| crystal | symmetry | theory | result |
|---|---|---|---|
| Al₂AsIn₃P₄ | Cm | r2SCAN | volume of the unit cell 480.3 Å³; number of formula units Z 2 |
| Na₅O₆U | C2/m | r2SCAN | volume of the unit cell (24 atoms) 312.2 Å³ |
| BaLa₄O₁₀SrZn₂ | I422 | PBEsol | volume of the unit cell (36 atoms) 529.6 Å³ |
| Cs2SnCl3I3 | R3m | PBEsol | volume of the unit cell (hexagonal axes) 1039 Å³; number of formula units Z 3; volume per atom 38.46 Å³ |
| InN₄Ti₃ | Pm3̄m | GFN1-xTB (tight binding) | volume of the unit cell (Z = 1) 68.20 Å³ |
| AlPd₂ | Pnma | r2SCAN-L | volume of the unit cell (Z = 4) 175.3 Å³ |
| Fe₃MoO₆ | Cm | r2SCAN+U | volume of the unit cell (Z = 2) 233.2 Å³ |
| IO₄Sb₂Y | P4/mmm | r2SCAN+rVV10 | volume of the unit cell (Z = 1) 136.6 Å³ |
| alpha-NaOH | Cmcm | r2SCAN+rVV10 | volume of the unit cell (Z = 4) 122.5 Å³ |
| InSc₂ | P6₃/mmc | PBEsol | volume of the unit cell (6 atoms) 133.7 Å³ |
| NiSnF6 | R-3 | r2SCAN+U | volume of the unit cell (hexagonal axes, 24 atoms) 310.3 Å³ |
| C₁₈H₁₂CoN₂S₂ | P2₁/c | r2SCAN+rVV10 | volume of the unit cell 681.8 Å³; number of atoms in the cell 70 |
| (NH4)2CrF5·6H2O | P-3c1 | r2SCAN+U+rVV10 | volume of the unit cell 533.8 Å³; number of formula units Z 2; volume per atom 7.850 Å³ |
| InTa₂Ti₂ | I4/mmm | r2SCAN | volume of the unit cell (Z = 2) 182.1 Å³ |
| sodium trifluorozincate | Pnma | r2SCAN+rVV10 | volume of the unit cell (20 atoms) 227.6 Å³ |
| CaFe8In4V2O24 | P-3m1 | r2SCANh | volume of the unit cell 466.0 Å³; number of atoms in the cell 39 |
| TlInP2Se6 | P-1 | r2SCAN | volume of the unit cell 565.0 Å³; number of formula units Z 2 |
| Cu₃O₁₂PrRu₄ | Im3̄ | r2SCAN | volume of the unit cell (Z = 2) 415.6 Å³ |
| Al₂Cu₄ScZn | P4/mmm | r2SCAN | volume of the unit cell 110.6 Å³; number of atoms in the cell 8 |
| Ge₂SSe | Pmc2₁ | rVV10 | volume of the unit cell 188.8 Å³; number of formula units Z 2 |
| AlGaIn₂O₆ | R3 | MACE-MPA-0 (machine-learned potential) | volume of the unit cell (hexagonal axes) 335.5 Å³; number of formula units Z 3 |
| Pt₄RhV₃ | Amm2 | r2SCAN | volume of the unit cell 226.3 Å³; number of formula units Z 2 |
| BiPSc₂ | P6₃/mmc | r2SCAN | volume of the unit cell 181.0 Å³; number of atoms in the cell 8; volume per atom 22.63 Å³ |
| AuBaLaS₃ | Cmcm | r2SCAN | volume of the unit cell 626.4 Å³; number of formula units Z 4; volume per atom 26.10 Å³ |